DFT results

amorphous Ge0.27Sb0.18Te0.55 / r2SCAN+rVV10 (remark: a learned potential made the glass; this method failed its lab check; its conductivities tend to be low) / thermal conductivity (Allen-Feldman, 300 K) 0.157 W/(m·K) / heat diffusivity at room temperature 0.128 mm²/s
amorphous Zn0.56Hf0.24Zr0.11In0.09O1.395 / r2SCAN+rVV10 (remark: a learned potential made the glass; this method failed its lab check; its conductivities tend to be low) / thermal conductivity (Allen-Feldman, 300 K) 0.785 W/(m·K) / heat diffusivity at room temperature 0.302 mm²/s